First-principles data

rev-vdW-DF2 predicts that ZnSn2Cl6 (space group R3, #146) has a magnetic moment of 0.00 μB per atom.

r2SCAN predicts that NaBe2BO3F2 (space group P6_3, #173) has a density of 3.05 g/cm³, an energy above competing phases of 75 meV/atom and a cohesive energy of 5.71 eV/atom.

r2SCAN gives W2CSi (space group P-6m2, #187) an elastic Debye temperature of 512.0 K.

r2SCAN, for the best-conducting or the mean polarisation gives Sr2MgGe2 (space group P4/mbm) (remark: above a zero of ε1 at 0.62 eV that is too damped to count) an energy of the lowest plasmon for the best-conducting or the mean polarisation of 12.35 eV.

r2SCAN+U+rVV10 predicts that Tl3CrCl5 (space group P4bm) has a density of 5.50 g/cm³ and an energy above competing phases of 34 meV/atom.

PET-MAD predicts that CaPbLaF7 (space group Imm2, #44) has a rise of pressure for each kelvin at fixed volume and 300 K by a learned potential of 7.19 MPa/K.

PET-MAD-S 1.6 (machine-learned potential) predicts that TaHfC2 (space group P4/mmm) has a formation energy of -0.93 eV per atom.

PBE+D3(BJ) gives Bi4Sb2Te9 (space group C2/m, #12) a lattice constant a of 22.59 Å, a lattice constant b of 4.346 Å, a lattice constant c of 10.38 Å, a density of 7.483 g/cm³, a mean distance to the nearest neighbour of 3.060 Å and a β of the conventional cell of 103.9 °.

GLLB-SC gives wurtzite ZnO (-1.5% equibiaxial strain in (0001)) an electron effective mass of 0.24 electron masses. In the lab, unstrained ZnO (wurtzite, P63mc) shows an electron mass of 0.23 m_e (band mass, high-frequency limit, cyclotron resonance).

r2SCAN+rVV10 predicts that Pt4CuBi4 (space group P-6m2, #187) has a width of the hyperbolic range of photon energy of 0.00 eV, a chroma C* of 7, a lightness L* of 83, a redness a* of 1, a yellowness b* of 7 and a least plasma energy over polarisations of 4.88 eV.

PBE predicts that Rb3As (space group P63/mmc) (remark: doubtful) has a density of states within about 0.2 eV of the Fermi level of 0.075 states/eV per atom.

PBE gives NiBe2 (space group I4/mmm) a volume of 8.6 Å³ per atom.